Calculated properties

Calculations on Bi3Pt3O11 in Pn-3 with DFT-r2SCAN yield a total magnetic moment of 0.00 μB/formula unit.
With r2SCAN+rVV10, we obtain for NaBr2Cl in Pnma a magnetic moment of 0.00 μB per formula unit.
With DFT-HSE06, we obtain for FeB in Cmcm (remark: doubtful: the run may have ended in a false, metastable or unconverged electronic or spin state) a total magnetic moment per formula unit of 2.63 μB.
Calculations on AgCuAsS4 in I-4 with DFT-r2SCAN yield a magnetic moment of 0.87 μB per formula unit.
Calculations on K2VCS in P-6m2 with DFT (LDA) (remark: another spin order may be lower) yield a M_tot of 1.38 μB per formula unit.
With DFT-PBEsol, we obtain for LaMn2Si2 in I4/mmm (remark: other calculations of this phase find no net moment) a total spin moment per formula unit of 3.36 μB.
With DFT-r2SCAN, we obtain for Cs3Ni(CN)3 in P-62m a net magnetic moment of 0.00 μB per formula unit.
Calculations on Ca2CrO4 in Pna2_1 with r2SCAN+U yield a total magnetic moment of 0.00 μB per formula unit.
With DFT-r2SCAN, we obtain for CuBe4 in I-4 a total magnetic moment per formula unit of 0.00 μB.
With DFT-HSE06, we obtain for Sr3W2O9 in C2/c a total magnetic moment of 0.00 μB per formula unit.
With DFT-r2SCAN, we obtain for Gd2S3-type Sc2O3 in Pnma a magnetic moment per formula unit of 0.00 μB.
With DFT-r2SCAN, we obtain for Ba2CaMgAl2F14 in C2/c a M_tot of 0.00 μB per formula unit.
With DFT-r2SCAN, we obtain for CaTa2H6 in I4/mmm a magnetic moment per formula unit of 0.00 μB.
Calculations on RuI3 in Pmmn with r2SCAN+rVV10 yield a magnetic moment of 0.00 μB/formula unit.
With r2SCAN+rVV10, we obtain for BiScO2 in Pmmn a total magnetic moment per formula unit of 0.00 μB.
With DFT (LDA), we obtain for Fe3As in Pm-3n a magnetic moment of 6.74 μB/formula unit.
With SCAN, we obtain for MnCoPd3Ni3 in P-4m2 (remark: another spin order may be lower) a total magnetic moment of 9.43 μB/formula unit.
With DFT-PBEsol, we obtain for Fe2Rh5Si in Pbam a magnetic moment of 8.58 μB/formula unit.
With r2SCAN+rVV10, we obtain for Hf4Zr4Ir4Co3Ni in P-43m (remark: not the ground state) a total spin moment of 5.64 μB per formula unit.
With DFT-PBE, we obtain for LaNi2Zn in R-3m a total magnetic moment per formula unit of 0.00 μB.
Calculations on YC3N5 in P1 with r2SCAN+rVV10 yield a total magnetic moment of 0.00 μB/formula unit.
With DFT-r2SCAN, we obtain for ZrTiMn2Ge2 in P-62m a M_tot of 5.45 μB per formula unit.
With DFT-r2SCAN, we obtain for K3Ag in C2/m a magnetic moment per formula unit of 0.00 μB.
Calculations on PtTiSi in F-43m with optB88-vdW yield a magnetic moment per formula unit of 0.21 μB.
Calculations on Nb2CoRhB2 in Pmc2_1 with DFT-r2SCAN yield a magnetic moment of 0.00 μB/formula unit.
With DFT-PBEsol, we obtain for V3Hg in Pm-3n (remark: another spin order may be lower) a total spin moment of 1.23 μB per formula unit.
With DFT (LDA), we obtain for MnBr2 in P4_2/mnm (remark: not the ground state) a total spin moment per formula unit of 5.00 μB.
Calculations on NaTa6Nb2Ge8Sb8 in P4/nmm with r2SCAN+rVV10 yield a total spin moment per formula unit of 0.00 μB.
Calculations on Na2Ni3O5 in C2/m with r2SCAN+U (remark: the magnetic order is undecided) yield a total magnetic moment of 2.0 μB per formula unit.
Calculations on Cu2Be13Te14 in R3m with r2SCAN+rVV10 yield a total spin moment of 0.00 μB per formula unit.
With r2SCAN+rVV10, we obtain for BaYNiTe3 in C2/m a magnetic moment of 0.00 μB per formula unit.
Calculations on RuCoSnAl in P4mm with TPSS yield a total magnetic moment per formula unit of 0.45 μB.